Crystal  Space group  System  Method  Remark  Result  lab value
Sc₃SiSe₂  C2/c, #15  -  r2SCAN+rVV10  -  ρ 4.38 g/cm^3; energy above the convex hull of competing phases -2 meV atom⁻¹; cohesive energy of the solid 5.38 eV per atom; density of states at the Fermi level 0.31 per eV per atom  -
BSF  P2₁/m, #11  at a temperature of 600 K  r2SCAN+rVV10  -  cubic anharmonic force as a percentage of the harmonic force at classical thermal displacements 21; percentage of the inverse lifetime of heat-carrying phonons due to four-phonon collisions 33; off-diagonal contribution to lattice thermal conductivity in percent 8  -
Li₄ErY₃Se₈  R3̄m, #166  -  r²SCAN  -  formation energy relative to the convex hull 0.0 meV atom⁻¹; ρ 4.92 g/cm^3  -
Ti₂Nb₂In  C2/m, #12  -  r²SCAN  -  interband contribution to ε2 at 0.5 eV 67; interband contribution to ε2 at 0.75 eV 49; interband contribution to ε2 at 1 eV 45; interband contribution to ε2 at 1.25 eV 41; interband contribution to ε2 at 1.5 eV 33; interband contribution to ε2 at 2 eV 26  -
Na₂TiF₆ (sodium hexafluorotitanate)  P321, #150  (101̄0) face, F termination above F  r²SCAN  -  computed surface band gap 5.03 eV  -
KSrFeF6  P312  -  HSE  -  computed energy gap 5.51 eV  -
Y₂TaB₆  P6/mmm, #191  -  r²SCAN  -  ħω_p 4.66 eV; Fermi-surface rms average of vF 6.77 ×10⁵ m/s; λ × ρ0 16.3 ×10⁻¹⁶ Ω m²; plasma frequency along the direction where it is lowest 4.49 eV; ωp,max 4.98 eV; resistivity–mean free path product along the best axis 16.0 ×10⁻¹⁶ Ω m²  -
HfPd₈In₂  C2/m, #12  -  r²SCAN  -  occupation n_5d per Hf atom 2.6; occupied Hf 5d band center relative to the Fermi level -3.26 eV; occupation n_4d per Pd atom 9.3; occupied Pd 4d band center relative to the Fermi level -2.92 eV; occupation n_5s per In atom 1.1; occupied In 5s band center relative to the Fermi level -6.37 eV  -
Ti₆MnGe₂  P6̄2m, #189  -  r2SCAN+SOC  -  spin magnetization 0.23 T  -
CdTe  F-43m  Ru migration by the interstitial mechanism, zinc-blende, charge 0, unpaired electrons: 2  r²SCAN  The search reached its limit of time before it had tried every likely hop, so a lower path is likelier than usual  E_mig for 3D diffusion 0.33 eV  -
YScCu₄  F4̄3m, #216  -  r²SCAN  -  volume per atom 15.8 A^3/atom  -
antiperovskite Ca₃BiN  Pm3̄m, #221  -  r²SCAN  -  EFG Vzz (Ca) -9.08 ×10²¹ V/m²; calcium electric field gradient (EFG) asymmetry parameter 0.00; Ca NQCC (absolute value) 8.95 MHz; highest pure quadrupole resonance frequency of calcium 1.92 MHz; EFG Vzz (Bi) 0.00 ×10²¹ V/m²; EFG Vzz (N) 0.00 ×10²¹ V/m²  -
LaZnZr₂N₄  Cmcm, #63  -  r²SCAN  -  lightness (L*) 52; CIELAB a* (+ red, − green) 8; colour coordinate b* -8; chroma in the CIE L*a*b* colour space 11  -
AuInCl₄  I4̄, #82  -  r2SCAN+rVV10  -  hole eff. mass (ab plane) 4.1 mₑ; c-axis hole effective mass 42 mₑ  -
Zr₂S  P3̄m1, #164  -  LDA  -  average DOS within approximately ±0.2 eV of the Fermi level 0.493 states/eV per atom; average Fermi velocity 3.282 10⁵ m/s  -
CsB₃O₅ (cesium triborate)  P2₁2₁2₁, #19  -  r²SCAN  -  G-modulus 12.8 GPa; Young's modulus E 33.5 GPa; Poisson's ratio ν 0.31; ρ 3.31 g/cm^3; K 28.3 GPa; universal elastic anisotropy index 34  density 3.357 g/cm³ (single crystal, calculated from X-ray cell)